Task: estimate the r²SCAN result for NiSc3B7 (space group Cmcm).
Answer: states at the Fermi level per eV per atom of its element (Sc 3d) 0.53, states at the Fermi level per eV per atom of its element (Ni 3d) 0.60 and states at the Fermi level per eV per atom of its element (B 2p) 0.14

Task: estimate the r2SCAN+rVV10 result for HgAgRbCl5 (space group C2/c).
Answer: states at the Fermi level per eV per atom of its element (Ag 4d) 0.18, states at the Fermi level per eV per atom of its element (Hg 5d) 0.008 and states at the Fermi level per eV per atom of its element (Cl 3p) 0.076

Q: What does r²SCAN give for Ba2SrAu3 (space group P-3m1)?
A: The states at the Fermi level per eV per atom of its element (Ba 5d) is 1.06, the states at the Fermi level per eV per atom of its element (Sr 4d) is 0.71 and the states at the Fermi level per eV per atom of its element (Au 5d) is 0.052.

Task: estimate the r²SCAN result for RuFeZr2 (space group P4/mmm).
Answer: states at the Fermi level per eV per atom of its element (Zr 4d) 0.29, states at the Fermi level per eV per atom of its element (Fe 3d) 0.30 and states at the Fermi level per eV per atom of its element (Ru 4d) 0.26

Task: estimate the r²SCAN result for AlIr2NbSr (space group I-4m2).
Answer: states at the Fermi level per eV per atom of its element (Sr 4d) 0.55, states at the Fermi level per eV per atom of its element (Nb 4d) 1.46, states at the Fermi level per eV per atom of its element (Ir 5d) 0.45 and states at the Fermi level per eV per atom of its element (Al 3p) 0.53

Q: What does r²SCAN give for Zr3C2 (space group Fddd)?
A: The states at the Fermi level per eV per atom of its element (Zr 4d) is 0.40 and the states at the Fermi level per eV per atom of its element (C 2p) is 0.065.

Q: What does r²SCAN give for Pt2RuLa3 (space group P4/mmm)?
A: The states at the Fermi level per eV per atom of its element (La 5d) is 0.42, the states at the Fermi level per eV per atom of its element (La 4f) is 0.051, the states at the Fermi level per eV per atom of its element (Ru 4d) is 0.47 and the states at the Fermi level per eV per atom of its element (Pt 5d) is 0.14.

Task: estimate the r²SCAN result for Hf4NSe5 (space group C2/m).
Answer: states at the Fermi level per eV per atom of its element (Hf 5d) 0.48, states at the Fermi level per eV per atom of its element (N 2p) 0.033 and states at the Fermi level per eV per atom of its element (Se 4p) 0.12

Task: estimate the r²SCAN result for Y2Ni4InGa3 (space group P-4m2).
Answer: states at the Fermi level per eV per atom of its element (Y 4d) 0.81, states at the Fermi level per eV per atom of its element (Ni 3d) 0.66, states at the Fermi level per eV per atom of its element (In 5s) 0.039, states at the Fermi level per eV per atom of its element (In 5p) 0.59, states at the Fermi level per eV per atom of its element (Ga 4s) 0.050 and states at the Fermi level per eV per atom of its element (Ga 4p) 0.53

Task: estimate the r²SCAN result for Ti5CrCo6 (space group Cmmm).
Answer: states at the Fermi level per eV per atom of its element (Ti 3d) 0.49, states at the Fermi level per eV per atom of its element (Cr 3d) 0.39 and states at the Fermi level per eV per atom of its element (Co 3d) 0.15

Task: estimate the r²SCAN result for La3YIr8 (space group R3m).
Answer: states at the Fermi level per eV per atom of its element (La 5d) 0.22, states at the Fermi level per eV per atom of its element (La 4f) 0.025, states at the Fermi level per eV per atom of its element (Y 4d) 0.15 and states at the Fermi level per eV per atom of its element (Ir 5d) 0.36

Q: What does r²SCAN give for Na2Pt3In (space group R-3m)?
A: The states at the Fermi level per eV per atom of its element (Pt 5d) is 0.36, the states at the Fermi level per eV per atom of its element (In 5s) is 0.17 and the states at the Fermi level per eV per atom of its element (In 5p) is 0.44.

Task: estimate the r²SCAN result for Co4Ti4Si7 (space group I4/mmm).
Answer: states at the Fermi level per eV per atom of its element (Ti 3d) 0.79, states at the Fermi level per eV per atom of its element (Co 3d) 0.50 and states at the Fermi level per eV per atom of its element (Si 3p) 0.11

Q: What does r²SCAN give for Ca3Cr3N5 (space group P-1)?
A: The states at the Fermi level per eV per atom of its element (Ca 3d) is 0.12, the states at the Fermi level per eV per atom of its element (Cr 3d) is 0.51 and the states at the Fermi level per eV per atom of its element (N 2p) is 0.085.

Q: What does r²SCAN give for Ni5CaAs3 (space group Cmcm)?
A: The states at the Fermi level per eV per atom of its element (Ca 3d) is 0.24, the states at the Fermi level per eV per atom of its element (Ni 3d) is 0.56, the states at the Fermi level per eV per atom of its element (As 4s) is 0.027 and the states at the Fermi level per eV per atom of its element (As 4p) is 0.33.

Task: estimate the r²SCAN result for AlAu4Mg3 (space group P4/mmm).
Answer: states at the Fermi level per eV per atom of its element (Au 5d) 0.056 and states at the Fermi level per eV per atom of its element (Al 3p) 0.40